First-principles data

Task: estimate the r2SCAN+rVV10 result for CuGe$_{2}$As$_{3}$ (space group No. 9).
Answer: cell volume V 520.8 Å³ and number of formula units Z 4

Task: estimate the r2SCAN+rVV10 result for C$_{4}$H$_{5}$O$_{4}$NS (space group No. 2).
Answer: cell volume V (30 atoms) 290.1 Å³